formula  symmetry  theory  result
C14H17N5O  P-1, No. 2  r²SCAN+rVV10  mean net atomic charge of C from Bader analysis 0.18 e; mean net atomic charge of H from Bader analysis 0.03 e; mean net atomic charge of O from Bader analysis -0.35 e; mean net atomic charge of N from Bader analysis -0.54 e
C12H20Ca2CuN6O22  P-1, No. 2  r²SCAN+U+rVV10  mean net atomic charge of Ca from Bader analysis 1.67 e; mean net atomic charge of Cu from Bader analysis 1.23 e; mean net atomic charge of C from Bader analysis 0.98 e; mean net atomic charge of O from Bader analysis -1.08 e; mean net atomic charge of N from Bader analysis -0.57 e; mean net atomic charge of H from Bader analysis 0.54 e
RbC6O2Br4  P212121, No. 19  r2SCAN  mean net atomic charge of Rb from Bader analysis 0.90 e; mean net atomic charge of C from Bader analysis 0.28 e; mean net atomic charge of O from Bader analysis -1.22 e; mean net atomic charge of Br from Bader analysis -0.04 e
Y4RuIr3  P4/mmm, No. 123  r2SCAN  mean net atomic charge of Y from Bader analysis 1.65 e; mean net atomic charge of Ru from Bader analysis -1.49 e; mean net atomic charge of Ir from Bader analysis -1.70 e
Ce9Ni26P12  P-6m2, No. 187  r2SCAN  mean net atomic charge of Ce from Bader analysis 1.51 e; mean net atomic charge of Ni from Bader analysis -0.16 e; mean net atomic charge of P from Bader analysis -0.79 e
FeCoP2  Pmn21  r2SCAN  mean net atomic charge of Fe from Bader analysis 0.36 e; mean net atomic charge of Co from Bader analysis 0.21 e; mean net atomic charge of P from Bader analysis -0.28 e
Ba4InO  Cmcm, No. 63  r²SCAN+rVV10  mean net atomic charge of Ba from Bader analysis 0.92 e; mean net atomic charge of In from Bader analysis -2.20 e; mean net atomic charge of O from Bader analysis -1.49 e
La8Au2C  C2/m  r2SCAN  mean net atomic charge of La from Bader analysis 0.72 e; mean net atomic charge of Au from Bader analysis -1.87 e; mean net atomic charge of C from Bader analysis -2.02 e
V3Cr2Mn  P4/mmm, No. 123  r2SCAN  mean net atomic charge of V from Bader analysis 0.52 e; mean net atomic charge of Cr from Bader analysis -0.43 e; mean net atomic charge of Mn from Bader analysis -0.69 e
Ce2VZnAs2O2  P-4m2  r2SCAN  mean net atomic charge of Ce from Bader analysis 1.99 e; mean net atomic charge of V from Bader analysis 0.96 e; mean net atomic charge of Zn from Bader analysis 0.35 e; mean net atomic charge of As from Bader analysis -1.34 e; mean net atomic charge of O from Bader analysis -1.31 e
MnInCr4S8  F-43m  r2SCAN  mean net atomic charge of Mn from Bader analysis 1.21 e; mean net atomic charge of In from Bader analysis 1.30 e; mean net atomic charge of Cr from Bader analysis 1.40 e; mean net atomic charge of S from Bader analysis -1.01 e
SrPdGe2  R-3m, No. 166  r2SCAN  mean net atomic charge of Sr from Bader analysis 1.38 e; mean net atomic charge of Pd from Bader analysis -0.71 e; mean net atomic charge of Ge from Bader analysis -0.33 e
Tl  Fm-3m, No. 225  r2SCAN  mean net atomic charge of Tl from Bader analysis 0.00 e
BaMgSn3  I-4m2, No. 119  r2SCAN  mean net atomic charge of Ba from Bader analysis 1.29 e; mean net atomic charge of Mg from Bader analysis 1.45 e; mean net atomic charge of Sn from Bader analysis -0.91 e
CaSb3  C2/m, No. 12  r²SCAN+rVV10  mean net atomic charge of Ca from Bader analysis 1.42 e; mean net atomic charge of Sb from Bader analysis -0.47 e
Ag2Mo3O9(SeO3)  P21/c  r2SCAN  mean net atomic charge of Ag from Bader analysis 0.84 e; mean net atomic charge of Mo from Bader analysis 2.76 e; mean net atomic charge of Se from Bader analysis 2.11 e; mean net atomic charge of O from Bader analysis -1.01 e
Ba4Gd2Cd3S10  Cmc21, No. 36  r²SCAN+rVV10  mean net atomic charge of Ba from Bader analysis 1.49 e; mean net atomic charge of Gd from Bader analysis 1.93 e; mean net atomic charge of Cd from Bader analysis 0.88 e; mean net atomic charge of S from Bader analysis -1.25 e
Rb3GaO3  C2/m, No. 12  r2SCAN  mean net atomic charge of Rb from Bader analysis 0.82 e; mean net atomic charge of Ga from Bader analysis 1.77 e; mean net atomic charge of O from Bader analysis -1.41 e
Sc2ZrPt2  P4/mbm  r2SCAN  mean net atomic charge of Sc from Bader analysis 1.62 e; mean net atomic charge of Zr from Bader analysis 0.98 e; mean net atomic charge of Pt from Bader analysis -2.11 e
MgFeVMo3O14  P21, No. 4  r²SCAN+U  mean net atomic charge of Mg from Bader analysis 1.78 e; mean net atomic charge of Fe from Bader analysis 2.04 e; mean net atomic charge of V from Bader analysis 2.29 e; mean net atomic charge of Mo from Bader analysis 2.82 e; mean net atomic charge of O from Bader analysis -1.04 e
Sc2Sn  Pnma  r2SCAN  mean net atomic charge of Sc from Bader analysis 1.15 e; mean net atomic charge of Sn from Bader analysis -2.31 e
CoNiSi  Pnma, No. 62  r2SCAN  mean net atomic charge of Co from Bader analysis -0.36 e; mean net atomic charge of Ni from Bader analysis -0.19 e; mean net atomic charge of Si from Bader analysis 0.55 e
K2Cu2CrTe4  C2/m, No. 12  r²SCAN+rVV10  mean net atomic charge of K from Bader analysis 0.78 e; mean net atomic charge of Cu from Bader analysis 0.18 e; mean net atomic charge of Cr from Bader analysis 1.06 e; mean net atomic charge of Te from Bader analysis -0.75 e
C6H18I2N2  P21/c, No. 14  r²SCAN+rVV10  mean net atomic charge of C from Bader analysis 0.10 e; mean net atomic charge of H from Bader analysis 0.17 e; mean net atomic charge of N from Bader analysis -1.12 e; mean net atomic charge of I from Bader analysis -0.72 e